Simulation summary

When orthorhombic CdTiO3 (Pnma, No. 62) is calculated with HSE06+D3, the conventional cell volume is 213.0 Å³ and the number of formula units Z is 4. When tetragonal B2NAs (P-4m2, No. 115) is calculated with DFT-r2SCAN, the conventional cell volume is 38.28 Å³ and the number of formula units Z is 1. We ran DFT-r2SCAN on BaAuSn (P-6m2) and found that its conventional cell volume is 94.56 Å³ and its number of formula units Z is 1. When tetragonal GaBAs2 (P-4m2, No. 115) is calculated with PET-OMAD-S (machine-learned potential), the conventional cell volume is 71.22 Å³, the number of atoms in the cell is 4 and the volume per atom is 17.81 Å³. We ran DFT-HSE06 on monoclinic ScLu2AlO6 (scandium lutetium aluminum oxide) (C2/m, No. 12) and found that its conventional cell volume is 221.5 Å³ and its number of formula units Z is 2. When Sc3Pd2Ni (P4/mmm) is calculated with DFT (LDA), the conventional cell volume is 97.04 Å³, the number of atoms in the cell is 6 and the volume per atom is 16.17 Å³. We ran r2SCAN+U on rhombohedral Na2Ti7V2TcO22 (R-3, No. 148) and found that its conventional cell volume (hexagonal axes, Z = 3) is 1092 Å³. We ran DFT-PBEsol on γ-VH2 (Fm-3m, No. 225) and found that its conventional cell volume (12 atoms) is 72.94 Å³. We ran r2SCANh on rhombohedral Ga3Al2P4Sb (R3m, No. 160) and found that its conventional cell volume (hexagonal axes, 30 atoms) is 655.2 Å³. When orthorhombic Sr5GaO2 (strontium gallium oxide) (Cmmm, No. 65) is calculated with DFT-r2SCAN, the conventional cell volume is 425.8 Å³, the number of formula units Z is 2 and the volume per atom is 26.61 Å³. When Cd4Se3Te (R3m) is calculated with bond-order (force field), the conventional cell volume (hexagonal axes) is 696.9 Å³, the number of formula units Z is 3 and the volume per atom is 29.04 Å³. We ran r2SCAN+rVV10 on rhombohedral La7CoCl12 (lanthanum cobalt chloride) (R-3, No. 148) and found that its conventional cell volume (hexagonal axes, 60 atoms) is 1988 Å³ and its volume per atom is 33.14 Å³.